DFT results

Formula  Symmetry  Case  experiment  Functional  Result
NaLiSrBr₄  Cm  at 4 GPa  -  HSE06+BSE  binding energy of the lowest direct exciton 0.779 eV; refractive index at 589 nm with excitons 1.995
fcc Ar  Fm-3m  at 6 GPa  Ar (solid, Fm-3m) at ambient pressure: exciton binding energy 2.08 eV (20 K, n = 1 exciton, including central cell correction, vacuum ultraviolet reflectance), refractive index 1.29 (20 K)  HSE06+BSE  binding energy of the lowest direct exciton 1.407 eV; energy of the lowest bright exciton 9.673 eV; refractive index at 589 nm with excitons 1.588
calcium hexafluorotitanate  Fm3̄m  on the lattice of CaWF6  -  HSE06+BSE  binding energy of the lowest direct exciton 3.869 eV; energy of the lowest bright exciton 4.203 eV; refractive index at 589 nm with excitons 1.559
LiH2I  P21/m  +1.5% biaxial strain in the (001) plane  -  HSE06+BSE  binding energy of the lowest direct exciton 1.160 eV; energy of the lowest bright exciton 4.618 eV; refractive index at 589 nm with excitons 2.006